DFT results

Crystal	Space group	Case	Functional	Cell volume per atom [Å³ per atom]
Ga2AlN2As	P3m1	at 6 GPa	r²SCAN+SOC	14